With DFT (r2SCAN), we obtain for Cu2Pt3Fe in Cmmm, no. 65 a states at the Fermi level per eV per atom of its element (Fe 3d) of 0.42, a states at the Fermi level per eV per atom of its element (Pt 5d) of 0.30 and a states at the Fermi level per eV per atom of its element (Cu 3d) of 0.16.
With DFT (r2SCAN), we obtain for CuLa4LiO8 in Cmmm, no. 65 a vibrational free energy (50 K) of 54 meV/atom, a vibrational free energy (100 K) of 51 meV/atom, a vibrational free energy (200 K) of 39 meV/atom, a vibrational free energy (298 K) of 18 meV/atom, a vibrational free energy (600 K) of -84 meV/atom and a vibrational free energy (1000 K) of -277 meV/atom.
With DSH, we obtain for Sr2P2O7 in C2/m (+2.25% shear strain between [001] and [010]) a calculated band gap of 9.27 eV.
With DFT (r2SCAN), we obtain for Zr2Se2S in C2/m a mean interband ε2 from 800 to 2500 nm of 15.